Computed values

Q: What does rVV10 give for AgSb<sub>2</sub>F<sub>12</sub> [P-1] (+0.8% biaxial strain in the (001) plane)?
A: The ΔE vs. the undeformed cell is 0.140 meV per atom and the mean in-plane stress σ<sub>∥</sub> (positive = tensile) is 0.251 GPa.

Q: What does DFT-r2SCAN give for FeRuSb<sub>4</sub> [P2/m]?
A: The density of states at the Fermi level with spin-orbit coupling is 0.24 per eV per atom.